Calculated properties

| Formula | Space group | Functional | Result |
|---|---|---|---|
| FeGa | Pm-3m, cubic | SCAN | cell volume 25.26 Å³; number of formula units Z 1 |
| TaOCl3 | P42/mnm | r²SCAN+rVV10 | cell volume 451.2 Å³; number of formula units Z 4 |
| orthorhombic MnNiSi | - | DFT-r2SCAN | cell volume 143.5 Å³; number of formula units Z 4; volume per atom 11.96 Å³ |
| AcSi<sub>2</sub> | P6/mmm, hexagonal | r²SCAN+rVV10 | cell volume (Z = 1) 70.41 Å³ |
| TlOF | Pca2<sub>1</sub>, orthorhombic | DFT-r2SCAN | cell volume 167.4 Å³; number of atoms in the cell 12 |
| AsAlN2 | P3m1 | DFT-PBEsol | cell volume (Z = 1) 54.96 Å³ |
| AgBiNCl | R3m, rhombohedral | DFT (LDA) | cell volume (hexagonal axes, 12 atoms) 223.1 Å³ |
| CeMo<sub>2</sub>Si<sub>2</sub>C | P4/mmm, tetragonal | DFT-PBEsol | cell volume 92.64 Å³; number of atoms in the cell 6; volume per atom 15.44 Å³ |
| CuSc<sub>2</sub>AlO<sub>5</sub> | P3m1, trigonal | r²SCAN+rVV10 | cell volume (Z = 1) 102.6 Å³ |
| Cs2PbSeSO8 | R3m | TM | cell volume (hexagonal axes) 659.0 Å³; number of atoms in the cell 39 |
| Ca<sub>3</sub>O(CO<sub>4</sub>) | Pnma, orthorhombic | DFT-r2SCAN | cell volume 401.8 Å³; number of formula units Z 4 |
| ordered Cd<sub>0.5</sub>Zn<sub>0.5</sub>S | R3m, rhombohedral | Stillinger-Weber (force field) | cell volume (hexagonal axes, 24 atoms) 531.5 Å³ |
| ZrSnPtS<sub>6</sub> | P3m1, trigonal | rev-vdW-DF2 | cell volume 191.1 Å³; number of atoms in the cell 9 |
| CsSiN | P4/nmm | DFT (LDA) | cell volume 171.2 Å³; number of atoms in the cell 6 |
| NbWSTe3 | P3m1 | rev-vdW-DF2 | cell volume 143.7 Å³; number of formula units Z 1; volume per atom 23.94 Å³ |
| Ni<sub>3</sub>Fe | I4/mmm, tetragonal | PET-OMat-S (machine-learned potential) | cell volume 87.85 Å³; number of formula units Z 2 |